rock-salt YAs in Fm-3m / r²SCAN / conventional cell volume: 197.6 Å³ / number of formula units Z: 4 / volume per atom: 24.70 Å³
Al2Sc3N5 in R-3m, no. 166 / PBEsol / unit cell volume (hexagonal axes): 300.6 Å³ / number of formula units Z: 3
Al2InN2As in Imm2, no. 44 / PBEsol / unit cell volume: 180.5 Å³ / number of atoms in the cell: 12
Li4SrBi2 in R-3m / BEEF-vdW / unit cell volume (hexagonal axes, Z = 3): 524.9 Å³
Gd2CuO4 (gadolinium copper oxide) in I4/mmm, no. 139 / PBEsol / unit cell volume (14 atoms): 174.9 Å³ / volume per atom: 12.50 Å³
Cd2HgZn3S6 in P3m1 / r2SCAN+SOC / volume of the unit cell (Z = 1): 268.8 Å³
Ni3CoFe4B4 in Amm2, no. 38 / r²SCAN / unit cell volume: 212.7 Å³ / number of formula units Z: 2
Sn2K2Se5S in P1, no. 1 / MACE-MPA-0 (machine-learned potential) / cell volume V (10 atoms): 329.1 Å³
NbSi5C6 in P3m1, no. 156 / PBEsol / volume of the conventional unit cell (12 atoms): 131.6 Å³
MoP4 in C2/c / PBE / unit cell volume (20 atoms): 328.6 Å³
C17H14FIO2S in P-1, no. 2 / r2SCAN+rVV10 / unit cell volume: 748.8 Å³ / number of formula units Z: 2 / volume per atom: 10.40 Å³
AlGaIn2As4 in P-42m, no. 111 / LDA / unit cell volume (8 atoms): 197.3 Å³
Ni3PtFe3Co in Cm, no. 8 / PBEsol / unit cell volume: 182.5 Å³ / number of atoms in the cell: 16 / volume per atom: 11.40 Å³
Sr2FeNbO6 in Fm-3m / r²SCAN / conventional cell volume: 503.2 Å³ / number of atoms in the cell: 40
BeB10C4 in C2, no. 5 / r²SCAN / unit-cell volume (Z = 2): 211.5 Å³
Au3PdHf2 in P4mm, no. 99 / optPBE-vdW / volume of the unit cell: 110.4 Å³ / number of atoms in the cell: 6
Heusler AlRh2Hf / optB88-vdW / cell volume (Z = 4): 252.1 Å³
GeSi5 in P-6m2 / PBEsol / volume of the unit cell: 245.1 Å³ / number of atoms in the cell: 12 / volume per atom: 20.43 Å³
TaTlP2 in I4/mcm / r2SCAN+rVV10 / volume of the conventional unit cell (16 atoms): 401.9 Å³
L12 ScGa3 in Pm-3m / LDA / unit cell volume: 63.96 Å³ / number of formula units Z: 1
CuAsSe in P-3m1, no. 164 / PET-OMat-S (machine-learned potential) / unit-cell volume: 132.5 Å³ / number of formula units Z: 2 / volume per atom: 22.09 Å³
GaSb2O4Br in P4/mmm, no. 123 / HSE06 / cell volume: 118.4 Å³ / number of atoms in the cell: 8 / volume per atom: 14.79 Å³
HgPb2Se3 in Immm, no. 71 / PBE / cell volume V: 338.6 Å³ / number of atoms in the cell: 12
Zn2CdSe3 in P21/m, no. 11 / r2SCAN+D3(BJ) / unit-cell volume (12 atoms): 277.6 Å³